First-principles data

[HSE06 with spin–orbit coupling] triclinic ZnInAlTe3Se (P1, #1): undoped conductivity over relaxation time (best conducting, 900 K) = 9.2e-05 ×10¹⁸ per Ω m s, undoped conductivity over relaxation time (second, 900 K) = 6.6e-05 ×10¹⁸ per Ω m s, undoped conductivity over relaxation time (third, 900 K) = 3.4e-05 ×10¹⁸ per Ω m s
[r2SCAN+rVV10] rhombohedral BaCaIrGa (R3m, #160): reflectance (450 nm) = 54 %, reflectance (550 nm) = 42 %, reflectance (633 nm) = 48 %, reflectance (650 nm) = 48 %
[r2SCAN] orthorhombic LiMnH3 (Pmmn, #59): colour CIELAB (L*) = 63, colour CIELAB (a*) = 0.00, colour CIELAB (b*) = 6, colour CIELAB (C*) = 6
[PET-MAD-S 1.6 (machine-learned potential)] rhombohedral ordered InP0.75Sb0.25 (R3m, #160): lowest optical phonon at the zone centre (negative if imaginary) = 35.07 cm⁻¹
[HSE06] rhombohedral Li2YInBr6 (R3, #146): computed band gap = 3.96 eV
[r2SCAN] hexagonal Eu4N2BrCl (P-6m2, #187): magnetisation = 1.88 T, spin polarisation at Fermi level = 100 %
[r2SCAN+rVV10] Tl2C2O4 (P21/c): energy above hull = 39 meV/atom, cohesive energy = 5.09 eV/atom, density = 6.76 g/cm³, formation energy with spin-orbit coupling = -1.108 eV/atom
[GW (G0W0 from r2SCAN)] tetragonal Li2CaHfF8 (I-4, #82): computed least direct gap = 12.07 eV, quasiparticle weight at valence top = 0.81, quasiparticle weight at conduction bottom = 0.85, computed band gap with spin-orbit coupling = 12.01 eV, computed least direct gap with spin-orbit coupling = 12.05 eV
[r2SCAN] Ba2AlRuO6 (R-3m): shear modulus = 69.6 GPa, Young's modulus = 178 GPa, Poisson ratio = 0.28, density = 6.35 g/cm³, hydrostatic bulk modulus = 137 GPa, universal anisotropy index = 0.48
[PBEsol] InCr4NiSe8 (F-43m) (remark: doubtful): net magnetic moment = 0.77 μB per atom
[r2SCAN] monoclinic Au8InGa2 (C2/m, #12): unscreened plasma energy of free electrons = 6.37 eV, least unscreened plasma energy over polarisations = 5.86 eV, plasmonic quality −ε1/ε2 at 633 nm = 0.90, sunlight absorbed by an opaque piece = 24 %, daylight through a 10 nm film = 22 %, width of hyperbolic range = 0.00 eV
[r2SCAN shifted to the HSE06 gap with spin–orbit coupling] trigonal CdIBr (P3m1, #156): refractive index at long wavelengths = 2.14, electronic permittivity = 4.57, refractive index at 589 nm = 2.23, birefringence at long wavelengths = 0.045, birefringence at 589 nm = 0.053, Abbe number = 16
[r2SCAN] monoclinic Sc2Co (C2/m, #12): field gradient Vzz (Co) = -4.32 ×10²¹ V/m², field gradient's asymmetry (Co) = 0.17, quadrupole coupling size (Co) = 43.9 MHz, highest NQR line (Co) = 9.38 MHz
[r2SCAN+U+rVV10] triclinic RbAg2MoBr8 (P-1, #2): volume = 28.9 Å³ per atom
[r2SCAN+rVV10] cubic CsCl(110) with a tetragonal GeO2(110) overlayer: work of separation = 0.472 J/m², shortest distance across = 2.32 Å, interface dipole = 2.20 eV
[r2SCAN+rVV10] KLiPaTe3 (Cmcm): sizes of spin moments (with spin-orbit coupling, Pa) = 0.98 μB
[HSEsol] zinc blende gallium mononitride (F-43m, #216): computed band gap = 3.12 eV [experiment: band gap 3.3 eV (zincblende, low temperature)]
[r2SCAN+rVV10] TlYSeS (P63mc): energy above hull = 5 meV/atom, cohesive energy = 4.79 eV/atom, density = 6.19 g/cm³, formation energy with spin-orbit coupling = -1.629 eV/atom
[HSE06] orthorhombic Cs2LiInAs2 (Ibam, #72): computed least direct gap = 1.74 eV, computed band gap with spin-orbit coupling = 1.59 eV
[r2SCAN] tetragonal Y2Al2Ge2C (I4/mmm, #139): unscreened plasma energy of free electrons = 2.63 eV, least unscreened plasma energy over polarisations = 2.29 eV, lowest plasmon = 15.89 eV, sunlight absorbed by an opaque piece = 49 %, daylight through a 10 nm film = 21 %, width of hyperbolic range = 0.00 eV
[r2SCAN] tetragonal La5Ag4Sn (P4/mmm, #123): states at Fermi level with spin-orbit coupling = 0.83 per eV per atom
[r2SCAN] YIrPtGe2 (P4/nmm): width of hyperbolic range = 0.00 eV, mean interband ε2 from 800 to 2500 nm = 27
[r2SCAN-L] Sc2GeSe (R-3m): formation energy = -1.35 eV per atom
[r2SCAN+rVV10] rhombohedral Mg2CdBr6·12H2O (R-3, #148): shear modulus = 4.4 GPa, Young's modulus = 12.0 GPa, Poisson ratio = 0.36, density = 2.65 g/cm³, hydrostatic bulk modulus = 11.0 GPa, universal anisotropy index = 2.1
[r2SCAN+rVV10] P-3m1 TiSe2(0001) on Fm-3m CaTe(100) (remark: this method failed a lab check: work of separation): work of separation = 0.344 J/m²
[HSE06] monoclinic SrMnZrN3 (P21/m, #11): computed least direct gap = 1.29 eV
[r2SCAN+rVV10] monoclinic C6H5BF2O2 (P21/c, #14): field gradient Vzz (B) = 2.98 ×10²¹ V/m², field gradient's asymmetry (B) = 0.31, quadrupole coupling size (B) = 2.92 MHz, highest NQR line (B) = 1.49 MHz
[r2SCAN+rVV10] triclinic (O2)PbF5 (P-1, #2): energy above hull = 6 meV/atom, cohesive energy = 3.00 eV/atom, density = 4.61 g/cm³, formation energy with spin-orbit coupling = -1.313 eV/atom
[r2SCAN] orthorhombic Ca5Zn2Al (Fmmm, #69), neutral Zn_{Al} defect, 32-atom cell, from the pure elements: formation energy = 0.22 eV
[r2SCAN+rVV10] P-4m2 AlGaAs2(112) [zincblende (110)] on I-42d CdSiAs2(110), fit 3 (remark: not checked against measurements): valence offset (film less substrate) = -0.08 eV, conduction offset (film less substrate) = 0.18 eV
[r2SCAN] triclinic CaBiVO5 (P-1, #2): bulk over shear modulus = 1.86, longitudinal sound speed = 4.06 km/s, transverse sound speed = 2.27 km/s, mean sound speed = 2.53 km/s, Debye temperature = 307 K, minimum lattice thermal conductivity = 0.80 W/(m K)
[r2SCAN] SrCaRu2O6 (Pmc21): net magnetic moment = 0.40 μB per atom